DFT results

RuWMo2 (space group Fm-3m) by PET-MAD-S 1.6 (machine-learned potential) -> aggregate compressional wave velocity V_P 4.746 km/s, polycrystalline shear wave velocity 2.202 km/s, elastic Debye temperature θ_D 297.6 K